crystal; symmetry; theory; remark; result
CaYPdAu; F-43m; r2SCAN; -; "cell volume V 353.9 Å³; number of atoms in the cell 16"
ZrPd8; I4/mmm; PET-OMat-S (machine-learned potential); -; "conventional cell volume 284.0 Å³; number of formula units Z 2; volume per atom 15.78 Å³"
KMg2Be5P5; P63/mmc; r²SCAN+rVV10; -; unit-cell volume (26 atoms) 413.9 Å³
BiSb3Se6; P21/m; r²SCANh; -; "unit cell volume 593.2 Å³; number of atoms in the cell 20"
Na2SrPuF8; I-4m2; r²SCAN+U; -; "volume of the unit cell 342.2 Å³; number of atoms in the cell 24; volume per atom 14.26 Å³"
ZrCrAl6; P4/mmm; PET-OMat-S (machine-learned potential); -; "cell volume V 128.3 Å³; number of formula units Z 1"
Ti4CoP; I422; HISS; -; unit cell volume (12 atoms) 169.9 Å³
CsTlInNbTe4; I222; mBEEF; -; "cell volume 678.2 Å³; number of formula units Z 2"
GeBiInTe4; I-4m2; MACE-MPA-0 (machine-learned potential); -; "unit cell volume (Z = 2) 462.3 Å³; volume per atom 33.02 Å³"
ScTaN2; R3m; HSE06; -; unit cell volume (hexagonal axes, 12 atoms) 129.6 Å³
B3PAsSb; Imm2; OFR2; -; unit cell volume (12 atoms) 172.7 Å³
SrSnSe2; Pmn2_1; r2SCAN; -; "conventional cell volume 237.4 Å³; number of formula units Z 2"
RbInBiH; P3m1; SG4; -; unit cell volume (4 atoms) 121.1 Å³
tin(IV) sulfide (SnS2); P-6m2; r²SCAN+D3(BJ); -; volume of the unit cell (3 atoms) 76.59 Å³
SbBN2; Pmmn; rev-vdW-DF2; -; "volume of the unit cell (8 atoms) 93.30 Å³; volume per atom 11.66 Å³"
manganese(II) selenide (MnSe); R-3m; PBEsol; -; cell volume V (hexagonal axes, 6 atoms) 111.5 Å³
Ra4UN4; C2/m; r²SCAN+rVV10; -; "unit-cell volume (Z = 2) 501.8 Å³; volume per atom 27.88 Å³"
RuAl4; P-42_1c; r2SCAN; -; "volume of the conventional unit cell (Z = 2) 156.9 Å³; volume per atom 15.69 Å³"
LiTiTe2; P-3m1; r²SCAN+rVV10; -; "unit cell volume 93.76 Å³; number of atoms in the cell 4; volume per atom 23.44 Å³"
Ba2TiPbO6; P4/mmm; r2SCAN; -; "unit-cell volume 142.5 Å³; number of atoms in the cell 10"
KLi2Bi; Pmmn; WC; -; "unit cell volume 229.4 Å³; number of formula units Z 2"
Ga11TiSe30; P1; r²SCAN+rVV10; -; "cell volume 1056 Å³; number of formula units Z 1"
CrWN2; R3m; PBEsol; not the ground state; "unit cell volume (hexagonal axes) 109.9 Å³; number of formula units Z 3; volume per atom 9.161 Å³"
Sn6Al2PN; C2/m; HSE06; -; "cell volume (Z = 2) 438.9 Å³; volume per atom 21.95 Å³"